[r²SCAN+rVV10 with HSE06 band edges] KLaS₂ (R-3m, No. 166), La-on-K antisite (LaK) (remark: further charges may be stable): number of unpaired electrons per defect of charge +2 = 0.00, number of unpaired electrons per defect of charge +1 = 1
[r²SCAN+rVV10 with HSE06 band edges] rock-salt SrTe (Fm-3m), Sr vacancy: number of unpaired electrons per defect of charge -1 = 1, number of unpaired electrons per defect of charge -2 = 0.00
[r²SCAN with HSE06 band edges] CsOH·2H₂O (Pca2₁, No. 29), substitutional Sr impurity at the Cs site (SrCs), 4a (0.15, 0.4, 0.39): number of unpaired electrons per defect of charge +1 = 0.00, number of unpaired electrons per defect of charge 0 = 1, number of unpaired electrons per defect of charge -1 = 0.00
[r²SCAN with HSE06 band edges] 4H-SiC (P63mc), Mg on Si's site, site 2a at 0 0 0 (remark: further charges may be stable): number of unpaired electrons per defect of charge -1 = 1, number of unpaired electrons per defect of charge -2 = 0.00
[r²SCAN with HSE06 band edges] calcite-type ScBO₃ (R-3c, No. 167), substitutional Si impurity at the B site (SiB): number of unpaired electrons per defect of charge +1 = 0.00, number of unpaired electrons per defect of charge 0 = 1, number of unpaired electrons per defect of charge -1 = 0.00
[r²SCAN+rVV10 with HSE06 band edges] GeAsSe (Pnna, No. 52), Ge vacancy (VGe), Wyck. 4c, x/a = 0.25, y/b = 0, z/c = 0.23 (remark: further charges may be stable): number of unpaired electrons per defect of charge +1 = 1, number of unpaired electrons per defect of charge 0 = 0.00, number of unpaired electrons per defect of charge -1 = 1, number of unpaired electrons per defect of charge -2 = 0.00
[r²SCAN with HSE06 band edges] spinel Sn₃N₄ (Fd-3m, No. 227), N vacancy (VN): number of unpaired electrons per defect of charge +3 = 0.00, number of unpaired electrons per defect of charge +2 = 1, number of unpaired electrons per defect of charge +1 = 0.00
[r²SCAN with HSE06 band edges] Ba4MgSi2N6 (Fddd), Al on Si's site (remark: further charges may be stable): number of unpaired electrons per defect of charge 0 = 1, number of unpaired electrons per defect of charge -1 = 0.00
[r²SCAN+rVV10 with HSE06 band edges] ScPSe3S (P-1), N on Se's site, site 2i at 0.12 0.54 0.79: number of unpaired electrons per defect of charge +1 = 0.00, number of unpaired electrons per defect of charge 0 = 1, number of unpaired electrons per defect of charge -1 = 0.00
[r²SCAN with HSE06 band edges] CsSb(PO4)2 (P-3), Ge on Sb's site (remark: further charges may be stable): number of unpaired electrons per defect of charge 0 = 1, number of unpaired electrons per defect of charge -1 = 0.00
[r²SCAN+rVV10 with HSE06 band edges] BaMg₂P₂ (P-3m1, No. 164), P vacancy (VP) (remark: further charges may be stable): number of unpaired electrons per defect of charge +3 = 0.00, number of unpaired electrons per defect of charge +2 = 1, number of unpaired electrons per defect of charge +1 = 0.00
[r²SCAN with HSE06 band edges] Zn₄B₆O₁₃ (I-43m, No. 217), Zn vacancy (VZn): number of unpaired electrons per defect of charge +2 = 2, number of unpaired electrons per defect of charge +1 = 1, number of unpaired electrons per defect of charge -1 = 1, number of unpaired electrons per defect of charge -2 = 0.00